intermetallic TiAg (P4/nmm) was studied in DFT (PBE), where its unit-cell volume (Z = 2) equals 68.91 Å³.

Within hybrid DFT (HSE06), SrHf(BO3)2 (R-3) is found to have a conventional cell volume (hexagonal axes) of 366.0 Å³ and a number of formula units Z of 3.

Within DFT (PBEsol), MoMnIr2 (P4/mmm) is found to have a unit-cell volume of 54.38 Å³ and a number of formula units Z of 1.

Within DFT (r2SCAN), K2MgBr2I2 (I4/mmm) is found to have a unit cell volume (Z = 2) of 499.1 Å³.

Within SevenNet-l3i5 (machine-learned potential), NbRu3 (I4/mmm) is found to have a volume of the unit cell (8 atoms) of 119.9 Å³ and a volume per atom of 14.99 Å³.

Within DFT (r2SCAN), intermetallic TaNb (P4/mmm) is found to have a volume of the conventional unit cell of 36.05 Å³, a number of atoms in the cell of 2 and a volume per atom of 18.03 Å³.

Within DFT (r2SCAN), LiTiW3Si8N16 (P-6m2) is found to have a conventional cell volume (Z = 1) of 310.9 Å³ and a volume per atom of 10.72 Å³.

Within DFT (PBE), CsBiSe2 (cesium bismuth selenide) (R-3m) is found to have a unit cell volume (hexagonal axes) of 420.4 Å³ and a number of atoms in the cell of 12.